- TaSeS (R3m): r2SCAN+rVV10 nearest neighbours (Ta–S) 2.47 Å, nearest neighbours (Ta–Se) 2.60 Å
- FeLi3SiO5 (Pna2_1): r2SCAN+U nearest neighbours (Si–O) 1.61 Å, nearest neighbours (Fe–O) 1.85 Å, nearest neighbours (Li–O) 1.89 Å
- NbSb (Cmcm): r²SCAN nearest neighbours (Nb–Sb) 2.76 Å
- TlBiSe2O8 (R-3): r²SCAN nearest neighbours (Se–O) 1.62 Å, nearest neighbours (Bi–O) 2.36 Å, nearest neighbours (Tl–O) 3.10 Å
- AuCo2Sc6 (Immm): r²SCAN nearest neighbours (Co–Co) 2.17 Å, nearest neighbours (Sc–Co) 2.54 Å, nearest neighbours (Sc–Au) 2.83 Å
- KFeP (P4/nmm): r2SCAN+rVV10 nearest neighbours (Fe–P) 2.31 Å, nearest neighbours (K–P) 3.25 Å
- CaAgZn4 (F-43m): r²SCAN nearest neighbours (Zn–Zn) 2.61 Å, nearest neighbours (Ag–Zn) 3.07 Å, nearest neighbours (Ca–Zn) 3.08 Å
- CuP2Se6 (C2/c): r2SCAN+rVV10 nearest neighbours (P–Se) 2.17 Å, nearest neighbours (Cu–Se) 2.37 Å
- MgAu2Zn3 (Immm): r²SCAN nearest neighbours (Zn–Zn) 2.54 Å, nearest neighbours (Au–Zn) 2.58 Å, nearest neighbours (Mg–Au) 2.79 Å
- MoMg2Li3O6 (C2/m): r2SCAN+U nearest neighbours (Mo–O) 1.91 Å, nearest neighbours (Mg–O) 2.06 Å, nearest neighbours (Li–O) 2.10 Å
- C17H16Br2N2O2Zn (P-1): r2SCAN+rVV10 nearest neighbours (Zn–O) 1.98 Å
- CdBa2Cl6 (P2_1/c): r2SCAN+rVV10 nearest neighbours (Cd–Cl) 2.57 Å, nearest neighbours (Ba–Cl) 3.11 Å
- Cs2Pt(CO3)2 (C2/m): r²SCAN nearest neighbours (C–O) 1.24 Å, nearest neighbours (Pt–O) 2.04 Å, nearest neighbours (Cs–O) 3.02 Å
- C12H12Br6N6Re (P-1): r2SCAN+rVV10 nearest neighbours (N–H) 1.02 Å, nearest neighbours (C–H) 1.08 Å, nearest neighbours (N–N) 1.31 Å, nearest neighbours (C–N) 1.36 Å, nearest neighbours (H–Br) 2.48 Å, nearest neighbours (Re–Br) 2.51 Å
- AgPd6As (C2/m): r²SCAN nearest neighbours (Pd–As) 2.41 Å, nearest neighbours (Pd–Ag) 2.61 Å
- AlScGe (Cmcm): r²SCAN nearest neighbours (Al–Ge) 2.66 Å, nearest neighbours (Sc–Ge) 2.77 Å
- SeF (P1): r2SCAN+rVV10 nearest neighbours (Se–F) 1.82 Å, nearest neighbours (Se–Se) 2.27 Å
- Ni5Te4O12Br2 (C2/c): r2SCAN+U+rVV10 nearest neighbours (Te–O) 1.84 Å, nearest neighbours (Ni–O) 2.00 Å, nearest neighbours (Ni–Br) 2.58 Å
- Rh3Ni3Se8 (R-3m): r²SCAN nearest neighbours (Ni–Se) 2.29 Å, nearest neighbours (Rh–Se) 2.47 Å
- LaMnCuC (P4/nmm): r²SCAN nearest neighbours (Mn–C) 2.10 Å, nearest neighbours (Cu–Cu) 2.44 Å, nearest neighbours (La–C) 2.83 Å
- YTl3Sb2Te6 (C2/m): r2SCAN+rVV10 nearest neighbours (Sb–Te) 3.07 Å, nearest neighbours (Y–Te) 3.08 Å, nearest neighbours (Tl–Te) 3.40 Å
- PbKPS4 (Pnma): r2SCAN+rVV10 nearest neighbours (P–S) 2.03 Å, nearest neighbours (Pb–S) 2.92 Å, nearest neighbours (K–S) 3.30 Å
- MoYBa2O6 (P-1): r2SCAN+U nearest neighbours (Mo–O) 1.91 Å, nearest neighbours (Y–O) 2.23 Å, nearest neighbours (Ba–O) 2.84 Å
- Zr2CSb (R-3m): r²SCAN nearest neighbours (Zr–C) 2.33 Å, nearest neighbours (Zr–Sb) 3.05 Å